Calculated properties

With r²SCAN+rVV10, we obtain for monoclinic BaBiO₃(101̄) on cubic BaSnO₃(110) a work of separation W_sep of 2.54 J m⁻², a minimum distance across the interface d_min of 2.03 Å and an interface dipole potential step ΔV of -0.152 eV. Calculations on Ag(111) on MgTiO3(10−14) (ilmenite structure) with r²SCAN+rVV10 (remark: this method failed a lab check: a work of adhesion's change between two substrates) yield a work of separation W_sep of 0.69 J m⁻², a min(W_sep, 2γ_metal) of 0.69 J m⁻² and a contact angle (CA) of 116 °. Calculations on Fm-3m Pd(100) on Ia-3 Sc2O3(110) with r²SCAN+rVV10 (remark: this method failed a lab check: work of separation) yield a work of separation W_sep of 1.46 J m⁻². Calculations on cubic LiBr(100) on rhombohedral KNdTe₂(0001), lattice match 2 with r²SCAN+rVV10 yield a work of separation W_sep of 0.163 J m⁻², a minimum distance across the interface d_min of 3.35 Å and an interface dipole potential step ΔV of 0.398 eV. Calculations on a Mo(110)/NiGe(011) (MnP type) stack with r²SCAN+rVV10 (remark: this method failed its lab check) yield a work of separation W_sep of 3.42 J m⁻², a min(W_sep, 2γ_metal) of 3.42 J m⁻² and a contact angle (CA) of 89 °. Calculations on orthorhombic NiGe(101) on cubic HfO₂(110) with r²SCAN+rVV10 (remark: this method failed a lab check: work of separation) yield a work of separation W_sep of 1.33 J m⁻². With r²SCAN+rVV10, we obtain for Fm-3m HoS(100) on Fm-3m ScAs(100) a work of separation W_sep of 1.92 J m⁻², a minimum distance across the interface d_min of 2.73 Å and a V_CPD of -1.96 eV. Calculations on an Y(0001)/PtSi(011) (MnP type) stack with r²SCAN+rVV10 (remark: this method failed its lab check) yield a work of separation W_sep of 3.54 J m⁻², a min(W_sep, 2γ_metal) of 2.42 J m⁻² and a contact angle (CA) of 0 °. With r²SCAN+rVV10, we obtain for spinel ZnRh₂O₄(100) on cubic LaP(100) a work of separation W_sep of 2.78 J m⁻², a minimum distance across the interface d_min of 2.26 Å and an interface dipole potential step ΔV of 1.76 eV. With r²SCAN+rVV10, we obtain for 413 MAX phase AlTi₄N₃(0001) on hexagonal Ru(0001) a work of separation W_sep of 5.75 J m⁻², a minimum distance across the interface d_min of 2.41 Å and a V_CPD of -0.262 eV. With r²SCAN+rVV10, we obtain for Fm-3m Rb2S(110) on Pnma CsPbBr3(010) a work of separation W_sep of 0.779 J m⁻², a minimum distance across the interface d_min of 2.54 Å and an interface dipole potential step ΔV of -1.94 eV. With r²SCAN+rVV10, we obtain for tetragonal BaTiO₃(110) on rhombohedral Sb₂TeSe₂(0001) a work of separation W_sep of 0.32 J m⁻² and a minimum distance across the interface d_min of 2.95 Å. Calculations on orthorhombic YAlO₃(100) on orthorhombic Ca₂Si(011) with r²SCAN+rVV10 yield a work of separation W_sep of 1.42 J m⁻², a minimum distance across the interface d_min of 2.18 Å and an interface dipole potential step ΔV of 0.13 eV. Calculations on cubic Cs₂PtCl₆(110) on cubic BaSnO₃(110) with r²SCAN+rVV10 yield a work of separation W_sep of 0.306 J m⁻², a minimum distance across the interface d_min of 2.68 Å and an interface dipole potential step ΔV of -0.0332 eV. With r²SCAN+rVV10, we obtain for Pnma CaSc2O4(100) on P63mc Al4SiC4(10-10) a work of separation W_sep of 1.54 J m⁻², a minimum distance across the interface d_min of 1.76 Å and an interface dipole potential step ΔV of -2.07 eV. With r²SCAN+rVV10, we obtain for hexagonal Hf(0001) on monoclinic SrSiO₃(101̄) (remark: this method failed a lab check: work of separation) a work of separation W_sep of 1.21 J m⁻².